DFT results

When AuBa2O2F (R-3m) is calculated with r2SCAN meta-GGA, the conventional cell volume (hexagonal axes, 18 atoms) is 400.1 Å³.
We ran OFR2 on GeSe (P63/mmc) and found that its conventional cell volume is 87.14 Å³, its number of atoms in the cell is 4 and its volume per atom is 21.79 Å³.
When PbGeN6Br2 (Pm) is calculated with SevenNet-l3i5 (machine-learned potential), the conventional cell volume is 195.3 Å³ and the number of formula units Z is 1.
When strontium zinc nitride (Sr2ZnN2) (I4/mmm) is calculated with r2SCAN meta-GGA, the conventional cell volume (10 atoms) is 189.6 Å³.
When aluminum tantalum oxide (AlTaO4) (C2/m) is calculated with MACE-MPA-0+D3(BJ) (machine-learned potential), the conventional cell volume (Z = 4) is 288.2 Å³.
We ran rev-vdW-DF2 on Zr2SiGeO8 (I-4) and found that its conventional cell volume is 247.9 Å³ and its number of formula units Z is 2.
We ran DFT (PBE) on zinc scandium aluminum oxide (Zn2ScAl3O8) (Cm) and found that its conventional cell volume (Z = 2) is 296.1 Å³.
When HgZn3Se4 (P3m1) is calculated with PET-OMAD-S (machine-learned potential), the conventional cell volume is 191.0 Å³ and the number of formula units Z is 1.
When rubidium silver terbium chloride (Rb2AgTbCl6) (Fm-3m) is calculated with r2SCAN+rVV10, the conventional cell volume is 1181 Å³, the number of atoms in the cell is 40 and the volume per atom is 29.53 Å³.
We ran r2SCAN+D3(BJ)-ATM on intermetallic AuCu (I41/amd) and found that its conventional cell volume is 116.2 Å³ and its number of atoms in the cell is 8.
When TbMnSi (Pnma) is calculated with r2SCAN meta-GGA, the conventional cell volume is 230.8 Å³ and the number of atoms in the cell is 12.
We ran SevenNet-l3i5 (machine-learned potential) on intermetallic Fe5PdPt6 (Immm) and found that its conventional cell volume is 338.6 Å³ and its number of formula units Z is 2.
We ran N12 on Y2CoAl3 (Cm) and found that its conventional cell volume is 232.6 Å³, its number of formula units Z is 2 and its volume per atom is 19.39 Å³.
We ran vdW-DF-cx on NbNO (C2/m) and found that its conventional cell volume (24 atoms) is 325.5 Å³ and its volume per atom is 13.56 Å³.
We ran optPBE-vdW on magnesium gold antimonide (Mg2Au3Sb) (P-3m1) and found that its conventional cell volume is 121.2 Å³, its number of atoms in the cell is 6 and its volume per atom is 20.20 Å³.
When intermetallic MnRhCoAl (P-43m) is calculated with DFT (PBEsol), the conventional cell volume is 197.5 Å³ and the number of formula units Z is 4.
We ran r2SCAN meta-GGA on TiNiPdIn (F-43m) and found that its conventional cell volume (Z = 4) is 244.3 Å³ and its volume per atom is 15.27 Å³.
We ran DFT (PBE) on wurtzite InP and found that its conventional cell volume is 105.8 Å³ and its number of formula units Z is 2.
We ran EAM (force field) on Co3Ni2Cu (C2/m) and found that its conventional cell volume (12 atoms) is 134.1 Å³.
When Pt3In5Al (P3m1) is calculated with DFT (PBEsol), the conventional cell volume (9 atoms) is 187.9 Å³.
When AlB5N6 (Amm2) is calculated with PBE+D3(BJ), the conventional cell volume is 236.7 Å³ and the number of atoms in the cell is 24.
We ran HSE06 hybrid DFT on β-ZnB4O7 and found that its conventional cell volume (Z = 4) is 361.0 Å³ and its volume per atom is 7.520 Å³.
When Cs3Ca3H2Cl7 (P4/mmm) is calculated with r2SCAN+rVV10, the conventional cell volume (Z = 1) is 422.2 Å³.
When rubidium silver chloride (RbAgCl3) (I4/mmm) is calculated with r2SCAN+D3, the conventional cell volume (Z = 4) is 518.4 Å³.
When BaSb2F12 (P-1) is calculated with r2SCAN+rVV10, the conventional cell volume is 207.9 Å³ and the number of formula units Z is 1.
We ran DFT (PBEsol) on Heusler MnNi2Sn (Fm-3m) and found that its conventional cell volume (16 atoms) is 212.1 Å³ and its volume per atom is 13.26 Å³.
When Pd2BaGeAs (I4/mmm) is calculated with r2SCAN meta-GGA, the conventional cell volume is 421.4 Å³ and the number of atoms in the cell is 20.
When Sr6N3ICl2 (P-3m1) is calculated with r2SCAN meta-GGA, the conventional cell volume is 292.2 Å³ and the number of formula units Z is 1.
We ran SevenNet-l3i5 (machine-learned potential) on ZnCu2CaBa2O6 (P4/mmm) and found that its conventional cell volume is 192.4 Å³ and its number of formula units Z is 1.
We ran r2SCAN+rVV10 on C6H18FeHgN4Sb2Se5 (P-1) and found that its conventional cell volume (Z = 2) is 916.1 Å³ and its volume per atom is 12.38 Å³.
We ran r2SCAN+rVV10 on Ag5I4Cl (R3m) and found that its conventional cell volume (hexagonal axes) is 982.8 Å³, its number of formula units Z is 3 and its volume per atom is 32.76 Å³.
We ran r2SCAN+rVV10 on lanthanum indium selenide (LaInSe2) (R-3m) and found that its conventional cell volume (hexagonal axes) is 375.0 Å³ and its number of atoms in the cell is 12.